Simulation summary

We ran MS-PBEl on Cr16Mo3Nb4V in P-43m, cubic (remark: doubtful: it includes the strain energy of another functional's geometry) and found that its mixing energy relative to NbVCr4 and NbMoCr4 in the F-43m structure is 0.349 meV/atom.